## In2Se3 (space group Imm2), As on Se's site, site 4d at 0 0.35 0.21
r²SCAN+rVV10 with HSE06 band edges results
transition level above valence band (0/-1): 0.10 eV
transition level below conduction band (0/-1): 1.03 eV

## HfO2 (space group Pca21), Al on Hf's site next to Ta on Hf's site
HSE06 hybrid DFT results
transition level above valence band (-1/-2): 5.34 eV
transition level below conduction band (-1/-2): 0.75 eV

## CsSbPo2 (space group #14), Cs self-interstitial (Cs_i)
HSE06 hybrid DFT results
transition level above valence band (+1/0): 0.75 eV
transition level below conduction band (+1/0): 0.00 eV

## double perovskite Ba2YSbO6, K dopant on a Ba site (K_Ba)
DD-RSH-CAM results
remark: further charges may be stable
transition level above valence band (0/-1): 1.37 eV
transition level below conduction band (0/-1): 5.78 eV

## MgGeTeO6 (space group P-31c), Te vacancy
r²SCAN with HSE06 band edges results
remark: further charges may be stable
transition level above valence band (+3/+2): 1.22 eV
transition level below conduction band (+3/+2): 3.51 eV
transition level above valence band (+2/+1): 1.50 eV
transition level below conduction band (+2/+1): 3.22 eV
transition level above valence band (+1/0): 1.96 eV
transition level below conduction band (+1/0): 2.77 eV

## BaCu2Se2 (space group #62), Br dopant on a Se site (Br_Se), crystallographic site 4c, frac. coords. [0.34, 0.25, 0.46]
HSE06 hybrid DFT results
remark: further charges may be stable
transition level above valence band (+1/0): 1.68 eV
transition level below conduction band (+1/0): 0.01 eV

## Zn3SeS2 (space group #9), Zn-site vacancy (V_Zn), Wyckoff position 4a (0.02, 0.24, 0.5)
r²SCAN with HSE06 band edges results
transition level above valence band (-1/-2): 1.19 eV
transition level below conduction band (-1/-2): 1.79 eV

## Cs5Nb2S4Cl9 (space group #71), Nb-site vacancy (V_Nb)
r²SCAN+rVV10 with HSE06 band edges results
remark: further charges may be stable
transition level above valence band (0/-1): 0.79 eV
transition level below conduction band (0/-1): 1.89 eV
transition level above valence band (-1/-2): 1.39 eV
transition level below conduction band (-1/-2): 1.29 eV
transition level above valence band (-2/-3): 2.02 eV
transition level below conduction band (-2/-3): 0.67 eV

## Cs2RbGe2Br7 (space group #12), Cs-site vacancy (V_Cs)
HSE06 hybrid DFT results
transition level above valence band (0/-1): 0.00 eV
transition level below conduction band (0/-1): 1.77 eV

## BiSiTe3 (space group #148), Br dopant on a Te site (Br_Te)
HSE06 hybrid DFT results
remark: further charges may be stable
transition level above valence band (+1/-1): 1.09 eV
transition level below conduction band (+1/-1): 0.15 eV

## Rh2O3(II)-type Ga2O3, Sn dopant on a Ga site (Sn_Ga)
HSE06 hybrid DFT results
transition level above valence band (+1/0): 4.28 eV
transition level below conduction band (+1/0): 0.01 eV
experimental value: Ga2O3 (β, C2/m): defect level below the conduction band = 10 meV (for Sn, donor, activation energy)

## monoclinic Y2O3 (space group #12), O-site vacancy (V_O), site multiplicity 4, Wyckoff letter i, coordinates 0.03, 0, 0.66
DD-RSH-CAM results
remark: further charges may be stable
transition level above valence band (+2/+1): 4.65 eV
transition level below conduction band (+2/+1): 2.28 eV
transition level above valence band (+1/0): 5.13 eV
transition level below conduction band (+1/0): 1.79 eV
transition level above valence band (0/-1): 6.10 eV
transition level below conduction band (0/-1): 0.82 eV

## 1T-HfS2, Cl dopant on a S site (Cl_S)
r²SCAN+rVV10 with HSE06 band edges results
remark: further charges may be stable
transition level above valence band (+1/0): 1.83 eV
transition level below conduction band (+1/0): 0.02 eV

## Ga2Te3 (space group Cc), Ga vacancy, site 4a at 0 0.09 0
HSE06 hybrid DFT results
remark: further charges may be stable
transition level above valence band (-1/-3): 1.07 eV
transition level below conduction band (-1/-3): 0.28 eV

## Dy(IO3)3 (space group P21/c), Mg on Dy's site
r²SCAN with HSE06 band edges results
remark: further charges may be stable; 4f levels left out
transition level above valence band (0/-1): 1.28 eV
transition level below conduction band (0/-1): 3.62 eV

## Mg2Ti3O8 (space group #186), Mg-site vacancy (V_Mg), Wyckoff site 2b, x = 1/3, y = 2/3, z = 0
HSE06 hybrid DFT results
transition level above valence band (+4/+3): 1.07 eV
transition level below conduction band (+4/+3): 3.32 eV
transition level above valence band (+3/+2): 1.49 eV
transition level below conduction band (+3/+2): 2.91 eV
transition level above valence band (+2/-2): 1.61 eV
transition level below conduction band (+2/-2): 2.78 eV

## Be2SnGeP4 (space group I-4), Al on Sn's site
r²SCAN with HSE06 band edges results
transition level above valence band (0/-1): 0.04 eV
transition level below conduction band (0/-1): 1.59 eV

## Pb2ZrTiO6 (space group R3m), Sb on Ti's site
DD-RSH-CAM results
transition level above valence band (+1/0): 3.00 eV

## Hf3O3N2 (space group #8), interstitial H atom (H_i)
DD-RSH-CAM results
remark: further charges may be stable
transition level above valence band (+1/-1): 3.38 eV
transition level below conduction band (+1/-1): 1.98 eV

## cuprite (Cu2O), Cu-site vacancy (V_Cu)
r²SCAN with HSE06 band edges results
transition level above valence band (0/-1): 0.20 eV
transition level below conduction band (0/-1): 1.83 eV

## 3C-SiC (space group F-43m), Al on Si's site next to B on Si's site
HSE06 hybrid DFT results
transition level above valence band (0/-1): 0.50 eV
transition level below conduction band (0/-1): 1.72 eV
transition level above valence band (-1/-2): 1.01 eV
transition level below conduction band (-1/-2): 1.22 eV

## Na2CuH3 (space group #64), H-site vacancy (V_H), 8f (0, 0.16, 0.95)
DD-RSH-CAM results
remark: further charges may be stable
transition level above valence band (+1/0): 2.56 eV
transition level below conduction band (+1/0): 2.24 eV
transition level above valence band (0/-1): 3.40 eV
transition level below conduction band (0/-1): 1.40 eV

## Ga2S3 (space group #44), Mg dopant on a Ga site (Mg_Ga)
HSE06 hybrid DFT results
remark: further charges may be stable
transition level above valence band (+1/-1): 0.60 eV
transition level below conduction band (+1/-1): 1.98 eV

## SrLaInO4 (space group #29), N dopant on an O site (N_O), Wyckoff position 4a (0.03, 0.95, 0.69)
HSE06 hybrid DFT results
remark: further charges may be stable
transition level above valence band (+3/0): 1.12 eV
transition level below conduction band (+3/0): 3.18 eV
transition level above valence band (0/-1): 1.77 eV
transition level below conduction band (0/-1): 2.54 eV

## AgCu2NbSe4 (space group #111), interstitial H atom (H_i)
r²SCAN+rVV10 with HSE06 band edges results
transition level above valence band (+1/0): 0.90 eV
transition level below conduction band (+1/0): 1.12 eV
transition level above valence band (0/-1): 1.25 eV
transition level below conduction band (0/-1): 0.77 eV

## strontianite (SrCO3) (space group #62), Sr-site vacancy (V_Sr)
r²SCAN with HSE06 band edges results
remark: further charges may be stable
transition level above valence band (-1/-2): 2.36 eV
transition level below conduction band (-1/-2): 4.08 eV

## Sc2(SeO3)3 (space group #176), S dopant on an O site (S_O), site multiplicity 12, Wyckoff letter i, coordinates 0.17, 0.75, 0.58
HSE06 hybrid DFT results
remark: further charges may be stable
transition level above valence band (0/-2): 4.43 eV
transition level below conduction band (0/-2): 1.28 eV

## baddeleyite (ZrO2), Mg–La complex (Mg_Zr–La_Zr)
HSE06 hybrid DFT results
remark: the host may rearrange around La_Zr–Mg_Zr(0); the host may rearrange around La_Zr–Mg_Zr(-1)
transition level above valence band (0/-1): 0.95 eV
transition level below conduction band (0/-1): 4.26 eV

## Mg2HfO4 (space group #12), Al dopant on a Hf site (Al_Hf)
HSE06 hybrid DFT results
remark: further charges may be stable
transition level above valence band (0/-1): 0.94 eV
transition level below conduction band (0/-1): 4.54 eV

## hexagonal La2O3, O–H complex (O_i–H_i)
PBE0 results
transition level above valence band (+1/-1): 2.23 eV

## PbSnTe2 (space group #160), F dopant on a Te site (F_Te), Wyckoff position 3a (0, 0, 0.77)
r²SCAN+rVV10 with HSE06 band edges results
transition level above valence band (+1/-1): 0.31 eV
transition level below conduction band (+1/-1): 0.22 eV

## α-SrCN2, Na dopant on a Sr site (Na_Sr)
r²SCAN with HSE06 band edges results
remark: further charges may be stable
transition level above valence band (0/-1): 1.27 eV
transition level below conduction band (0/-1): 3.57 eV